[r2SCAN] Sr-Mg-Au-Al compound SrMgAu2Al2 in P-3m1: EFG V_zz (Sr) = -3.20 ×10²¹ V/m², asymmetry parameter η of the Sr EFG tensor = 0.00, magnitude of the Sr quadrupole coupling constant = 23.6 MHz, highest nuclear quadrupole resonance frequency of strontium = 3.93 MHz, EFG V_zz (Mg) = 0.70 ×10²¹ V/m², asymmetry parameter η of the Mg EFG tensor = 0.00
[r²SCAN0] scandium zirconium oxide Sc2Zr2O7 in Fd-3m: calculated electronic band gap = 4.4 eV